Calculated properties

Within r²SCAN+rVV10, a film of Si3N4 (11-20) (P63/m) on TiO2 (110) (P42/mnm) is found to have a work of separation of 2.17 J/m², a shortest distance across of 1.65 Å and an interface dipole of 1.51 eV.